DFT results

glassy S66.4Se17.6Sb16
functional: a learned potential
remark: the network and its density may be an artifact of the potential
density: 3.227 g/cm3
atomic density (N): 35.539 atoms/nm³

orthorhombic Zr3GeO (space group Cmcm)
functional: r2SCAN
density: 7.17 g/cm3
decomposition energy (negative if stable): 26 meV atom⁻¹
cohesion energy: 6.37 eV atom⁻¹
density of states at the Fermi level: 0.35 per eV per atom

orthorhombic TeSO (space group Pbca)
functional: r2SCAN+rVV10
density: 4.77 g/cm3
decomposition energy (negative if stable): 147 meV atom⁻¹
cohesion energy: 3.27 eV atom⁻¹

monoclinic Ni23Li2O24 (space group P2/m)
functional: r2SCAN+U
density: 6.53 g/cm3
decomposition energy (negative if stable): 31 meV atom⁻¹

InPd2SnBi (space group C2/m)
functional: r2SCAN
density: 9.631 g/cm3
mean NN distance: 2.730 Å
a: 13.59 Å
b-axis lattice constant: 4.394 Å
unit-cell parameter c: 9.778 Å
β (conventional cell): 129.3 °

glassy ZrO2-Sc2O3 (molar ratio 86.4:13.6)
functional: r2SCAN+rVV10
remark: a learned potential made the glass
density: 5.202 g/cm3
E: 144.071 GPa
mean number of nearest neighbours around a cation: 6.407
average bond distance: 2.129 Å
formation energy: -3.698 eV atom⁻¹

monoclinic ZrCuKTeSe2 (space group P21/m)
functional: r2SCAN
density: 4.96 g/cm3
decomposition energy (negative if stable): -16 meV atom⁻¹
cohesion energy: 4.18 eV atom⁻¹

orthorhombic ZrCl4 (space group P21212)
functional: r2SCAN+rVV10
density: 2.88 g/cm3
decomposition energy (negative if stable): 31 meV atom⁻¹
cohesion energy: 4.38 eV atom⁻¹
measured: ZrCl4 (P2/c): cohesive energy 4.28 eV per atom (heats of formation); ZrCl4 (monoclinic, P2/c): density 2.8 g/cm³

tetragonal ordered NdIn0.5Al0.5 (space group P4/mmm)
functional: PBEsol
density: 6.874 g/cm3
mean NN distance: 3.200 Å
a: 3.728 Å
avg. distance from Al to its 8 NNs: 3.168 Å

BaSi2O5 (space group P21/c)
functional: r2SCAN
density: 4.83 g/cm3
cohesion energy: 6.23 eV atom⁻¹
measured: BaSi2O5 (orthorhombic, Pnma): density 3.7 g/cm³ (298 K)

monoclinic GaAl2Zr6N3 (space group C2/m)
functional: r2SCAN
density: 6.054 g/cm3
mean NN distance: 2.441 Å
a: 5.616 Å
b-axis lattice constant: 9.730 Å
unit-cell parameter c: 7.400 Å
β (conventional cell): 104.7 °

glassy W35Ni25P25B15
functional: r2SCAN
remark: a learned potential made the glass
density: 11.5 g/cm3

monoclinic NpAu2AgSe6 (space group C2/m)
functional: r2SCAN+rVV10
density: 7.95 g/cm3
decomposition energy (negative if stable): 54 meV atom⁻¹
cohesion energy: 3.70 eV atom⁻¹
density of states at the Fermi level: 0.10 per eV per atom

trigonal Zn2Ag2Ca3P4 (space group P-3m1)
functional: r2SCAN
density: 4.404 g/cm3
mean NN distance: 2.610 Å
a: 4.213 Å
unit-cell parameter c: 14.49 Å
⟨d⟩ from the Ag site to its 3 NNs: 2.433 Å

LaMg6Sn2 (space group P4/mmm)
functional: r2SCAN
density: 3.87 g/cm3
decomposition energy (negative if stable): 48 meV atom⁻¹
cohesion energy: 2.59 eV atom⁻¹
density of states at the Fermi level: 0.35 per eV per atom

melt-quenched amorphous Co60Fe19B16Si5
functional: r2SCAN
remark: a learned potential made the glass
density: 7.97 g/cm3